| Compound | Symmetry | System | Method | Remark | Result |
|---|---|---|---|---|---|
| triclinic InP$_{2}$Rb$_{3}$ | P$\bar{1}$ | - | r2SCAN+rVV10 | - | stiffness matrix element C$_{24}$ -1.8 GPa; stiffness matrix element C$_{25}$ 0.7 GPa; stiffness matrix element C$_{26}$ 1.6 GPa; stiffness matrix element C$_{34}$ 2.1 GPa; stiffness matrix element C$_{35}$ 0.8 GPa; stiffness matrix element C$_{36}$ -0.2 GPa |
| trigonal Ga$_{3}$O$_{14}$Si$_{2}$TaZn$_{3}$ | P321 | - | r2SCAN | - | computed E$_{gap}$ 3.33 eV |
| trigonal CdCl$_{6}$NaV | P$\bar{3}$1c | - | HSE06 | - | maximum magnitude of the atomic-sphere moment μ(V) 1.76 μ_B |
| Heusler ScCu2Ga | Fm-3m | (110) surface, 6.5 Å film | HSE06 | - | N(E) within ~0.2 eV of E$_{F}$ 0.353 states/eV per atom |
| YRuSb2 | P4/nmm | - | SOGGA | doubtful: it includes the strain energy of another functional's geometry | formation energy per atom -0.67 eV atom⁻¹ |
| tetragonal Ge$_{2}$NbSb$_{2}$Zr | P4mm | - | r2SCAN | - | zirconium electric field gradient (V$_{zz}$) -2.39 ×10²¹ V/m²; EFG asymmetry (Zr) 0.00; magnitude of the Zr quadrupole coupling constant 10.2 MHz; highest Zr NQR frequency 3.05 MHz; niobium electric field gradient (V$_{zz}$) -5.93 ×10²¹ V/m²; EFG asymmetry (Nb) 0.00 |
| cubic Ge$_{2}$Ni$_{6}$Y$_{3}$ | Im$\bar{3}$m | - | r2SCAN | - | germanium electric field gradient (V$_{zz}$) -2.13 ×10²¹ V/m²; EFG asymmetry (Ge) 0.00; magnitude of the Ge quadrupole coupling constant 10.1 MHz; highest Ge NQR frequency 1.68 MHz |
| orthorhombic FeNi$_{2}$O$_{12}$P$_{3}$Sr | Imma | T = 600 K | r2SCAN+U | - | κ$_{lat}$ 2.7 W m⁻¹ K⁻¹; monoisotopic lattice thermal conductivity 2.7 W m⁻¹ K⁻¹; κ$_{lat}$ (grain size 100 nm) 2.2 W m⁻¹ K⁻¹; lattice thermal diffusivity 0.88 mm²/s; isochoric volumetric heat capacity 3.08 MJ/(m³ K); heat-capacity-weighted anharmonic phonon linewidth as a percentage of frequency 3.0 |
| orthorhombic AgCs$_{2}$SbTe$_{4}$ | Fddd | - | r2SCAN+rVV10 | - | cell volume per atom 39.5 Å³/atom |
| orthorhombic AlGa$_{3}$Mg | Cmce | - | r2SCAN | - | reflectivity (450 nm) 84 %; reflectivity (550 nm) 82 %; reflectivity (633 nm) 82 %; reflectivity (650 nm) 82 % |
| hexagonal AgSnZr | P6$_{3}$mc | - | r2SCAN | - | Zr 4d partial density of states at the Fermi level per eV per Zr atom 0.78; Ag 4d partial density of states at the Fermi level per eV per Ag atom 0.046; Sn 5s partial density of states at the Fermi level per eV per Sn atom 0.009; Sn 5p partial density of states at the Fermi level per eV per Sn atom 0.083 |
| MnAg2Au6 | C2/m | - | r2SCAN | metallic, and in good metals electrons carry most of the heat | Pugh's ratio B/G 4.40; longitudinal sound velocity 3.37 km s⁻¹; v$_{t}$ 1.41 km s⁻¹; Debye sound velocity v$_{D}$ 1.59 km s⁻¹; characteristic Debye temperature Θ 183 K; minimum lattice contribution to the thermal conductivity 0.52 W m⁻¹ K⁻¹ |